Calculated properties

Crystal & Symmetry & Case & Functional & Remark & Result \\
\hline
triclinic MnNbF6 & P-1 & - & r2SCAN+U & - & Neel temperature 29 K; mean field temperature 45 K; Curie Weiss temperature -19 K; magnon bandwidth 23 meV; fastest magnon speed 1.4 km/s; slowest magnon speed 0.61 km/s \\
trigonal Sr3Te2Se & P-3m1 & - & r2SCAN+rVV10 & - & mean phonon frequency (Sr) 110 cm-1; mean phonon frequency (Te) 93 cm-1; mean phonon frequency (Se) 113 cm-1 \\
cubic K2BiNbO6(100) slab & Fm-3m & - & r²SCAN & may be polar & surface energy 0.84 J/m² \\
K4NaPu3O12 & Im-3m & - & r²SCAN & - & magnetisation 0.11 T \\
orthorhombic C4H4CuO6 & P2_12_12 & - & r2SCAN+rVV10 & - & net magnetic moment 0.07 μB per atom \\
orthorhombic Ti6MoIr5 & Cmmm & - & r²SCAN & - & resistivity times mean free path along worst axis 17.4 ×10⁻¹⁶ Ω m² \\
monoclinic KPbVO5 & C2/c & - & r²SCAN & - & field gradient Vzz (K) 2.84 ×10²¹ V/m²; field gradient's asymmetry (K) 0.70; quadrupole coupling size (K) 4.14 MHz; highest NQR line (K) 2.24 MHz; field gradient Vzz (Pb) -40.9 ×10²¹ V/m²; field gradient's asymmetry (Pb) 0.33 \\
cubic Ba3MgO & Pm-3m & biaxially strained by +1% in the (001) plane & SOGGA & - & volume 33.1 Å³ per atom \\
Pm-3m PrCd(100) on F-43m AlSb(100), fit 2 & - & - & r2SCAN+rVV10 & - & shortest distance across 3.05 Å; interface dipole -2.08 eV \\
LaCu2ScO2Se2 & P4mm & - & r²SCAN & signs depend on the cell's orientation & second-harmonic coefficient (d31) -27.9 pm/V; second-harmonic coefficient (d33) -4.48 pm/V \\
Sr4N2S & Cmcm & - & r²SCAN & - & distance to the next valence band 0.00 eV \\
trigonal CaPbMnBr6 & P-31c & - & r2SCAN+U+rVV10 & - & formation energy -1.51 eV per atom \\
SbAs3 & R-3m & - & r2SCAN+rVV10 & - & electrons per atom (filled shells, As 4p) 3.3; band centre from the Fermi level (filled shells, As 4p) -4.09 eV \\
trigonal Cs2PtC18H18Cl6 & P-3m1 & - & HSE06 & - & calculated least direct gap 1.75 eV; calculated band gap with spin-orbit coupling 1.48 eV \\
tetragonal tantalum arsenide (103) on rhombohedral cadmium cyanamide (01-12), coincidence cell 2 & - & - & r2SCAN+rVV10 & this method failed a lab check: work of separation & work of separation 0.773 J/m² \\
orthorhombic Cs7Au5H2 & Immm & - & r²SCAN & - & resistivity times mean free path along worst axis 142 ×10⁻¹⁶ Ω m² \\
ZrMo2O8 & Pmn21 & electrons & r2SCAN+SOC & - & highest power factor over relaxation time (300 K) 4.0 ×10¹⁰ W/(m K² s); highest power factor over relaxation time (600 K) 9.1 ×10¹⁰ W/(m K² s); highest power factor over relaxation time (900 K) 13 ×10¹⁰ W/(m K² s) \\
cubic Y2O3 & Ia-3 & calcium-calcium pair (CaY–CaY) & PBE0 & - & binding energy (positive if they attract) (Ca_Y(0) + Ca_Y(0) → Ca_Y–Ca_Y(0)) 0.68 eV; binding energy (positive if they attract) (Ca_Y(-1) + Ca_Y(-1) → Ca_Y–Ca_Y(-2)) -0.37 eV \\
Co4Al3Ge & Pmmm & neutral Co vacancy (next to 6 Al, 6 Co and 2 Ge), 32-atom cell & HSE06 & - & density of states within about 0.4 eV of the Fermi level 0.263 states/eV per atom; spin polarisation near the Fermi level 7.07 %; net spin moment of the cell 10.44 μB; largest spin moment on one atom 1.055 μB \\
orthorhombic Sr2Zn3O5 & Immm & - & r²SCAN & - & field gradient Vzz (Sr) -2.49 ×10²¹ V/m²; field gradient's asymmetry (Sr) 0.28; quadrupole coupling size (Sr) 18.3 MHz; highest NQR line (Sr) 3.04 MHz \\
tetragonal YPd2Sb2 & P4/nmm & - & r²SCAN & - & states at the Fermi level 0.56 per eV per atom \\
hexagonal Lu2Ni17 & P6_3/mmc & - & r²SCAN & - & states at the Fermi level per eV per atom of its element (Lu 5d) 0.21; states at the Fermi level per eV per atom of its element (Lu 4f) 0.002; states at the Fermi level per eV per atom of its element (Ni 3d) 1.01 \\
cubic Sr3Pd6Ga2 & Im-3m & - & r²SCAN & - & mean Bader charge (Sr) 1.29 e; mean Bader charge (Pd) -0.67 e; mean Bader charge (Ga) 0.17 e \\
trigonal ordered Ba0.5Ca0.5CrO4 & P-3m1 & electron carriers & HSE06+SOC & - & highest power factor over relaxation time (300 K) 17 ×10¹⁰ W/(m K² s); highest power factor over relaxation time (600 K) 18 ×10¹⁰ W/(m K² s); highest power factor over relaxation time (900 K) 17 ×10¹⁰ W/(m K² s) \\
hexagonal Zr5Al3C(0001) on cubic barium fluoride (111) & - & - & r2SCAN+rVV10 & - & shortest distance across 2.15 Å; interface dipole 1.72 eV \\
hexagonal LaMgAl11O19 & P6_3mc & - & r²SCAN & - & strongest infrared line 431 cm-1; strongest infrared line's intensity 3358 km/mol; total infrared intensity 25059 km/mol; highest polar longitudinal frequency 887 cm-1 \\
tetragonal Fr2CuMnCl6 & I4/mmm & - & r2SCAN+U+rVV10 & - & formation energy -1.65 eV per atom \\
tetragonal PtAg6 & I4/mmm & - & AM05 & - & density of states within about 0.2 eV of the Fermi level 0.316 states/eV per atom \\
tetragonal Sc3Rh2Au & P4/mmm & - & r²SCAN & - & width of hyperbolic range 0.00 eV; mean interband ε2 from 800 to 2500 nm 28 \\
non-crystalline Te66Sb34 & - & - & r2SCAN+rVV10 & a learned potential made the glass & harmonic heat capacity (500 K) 0.197 J/(g K); harmonic heat capacity (600 K) 0.198 J/(g K) \\
non-crystalline Y2O3-doped Al2O3 (16 mol% Y2O3) & - & - & r²SCAN & a learned potential made the glass & static dielectric constant 9.913 \\
rhombohedral K4Pu3SbTe8 & R-3m & - & r2SCAN+rVV10 & - & energy above hull 0.0 meV/atom; cohesive energy 3.60 eV/atom; density 5.82 g/cm³; formation energy with spin-orbit coupling -1.225 eV/atom \\